* tetragonal barium peroxide (space group I4/mmm, no. 139): r2SCAN+rVV10 conventional cell volume 97.92 Å³, number of atoms in the cell 6, volume per atom 16.32 Å³
* orthorhombic LiU₃O₈ (space group Amm2, no. 38): DFT (r2SCAN) conventional cell volume (Z = 2) 343.2 Å³
* monoclinic CsTeO₂F (space group Cm, no. 8): r2SCANh conventional cell volume 211.9 Å³, number of atoms in the cell 10
* orthorhombic palladium monogermanide: DFT (r2SCAN) conventional cell volume 129.1 Å³, number of atoms in the cell 8
* rock-salt NaF (space group Fm-3m): PBE0 conventional cell volume (8 atoms) 99.60 Å³
* tetragonal ordered Si₀.₂₅Ge₀.₇₅ (space group P-4m2, no. 115): Tersoff (force field) conventional cell volume (4 atoms) 87.74 Å³, volume per atom 21.93 Å³
* tetragonal Al₄Bi₃As (space group I-42m, no. 121): r2SCAN+rVV10 conventional cell volume 468.3 Å³, number of atoms in the cell 16
* TlAlSiO4 (space group Pnma): DFT (r2SCAN) conventional cell volume (28 atoms) 421.7 Å³, volume per atom 15.06 Å³
* cubic Pd₃Al₇ (space group Im-3m, no. 229): DFT (r2SCAN) conventional cell volume 663.1 Å³, number of formula units Z 4
* orthorhombic InGa₃Al₂As₆ (space group Pmm2, no. 25): DFT (PBEsol) conventional cell volume 282.9 Å³, number of formula units Z 1
* Sb3Se8 (space group R-3): PET-OMAD-S (machine-learned potential) conventional cell volume (hexagonal axes, 33 atoms) 835.2 Å³
* tetragonal CaYH₄ (space group P4/mmm, no. 123): DFT (r2SCAN) conventional cell volume (6 atoms) 73.92 Å³
* cubic Ca₂AlNbO₆ (space group Fm-3m, no. 225): BEEF-vdW conventional cell volume (Z = 4) 465.8 Å³
* tetragonal MoAl₈ (space group I4/mmm, no. 139): HISS conventional cell volume (Z = 2) 281.5 Å³
* tetragonal TiTcH (space group P4/mmm, no. 123): DFT (r2SCAN) conventional cell volume (Z = 1) 32.19 Å³
* rhombohedral SrBi₂Se₄ (space group R-3m, no. 166): rev-vdW-DF2 conventional cell volume (hexagonal axes, Z = 3) 620.3 Å³, volume per atom 29.54 Å³